DFT results

Formula & Symmetry & Functional & Energy above hull [meV/atom] & Cohesive energy [eV/atom] & States at Fermi level [per eV per atom] & Unenhanced Sommerfeld coefficient [mJ/(mol K²)] & Density [g/cm³] & Formation energy with spin-orbit coupling [eV/atom] \\
\hline
Ba₂Pt₄ZnSn₃ & P-4m2 & r²SCAN & 39 & 4.62 & 0.52 & 12.3 & 10.4 & -0.779 \\